First-principles data

Q: What does MS-PBEl give for PuTa2Rh9 in P-3m1 (remark: doubtful: it includes the strain energy of another functional's geometry)?
A: The enthalpy of mixing ΔH_mix from the Pm-3m end members PuRh3 and TaRh3 is -71.52 meV per atom.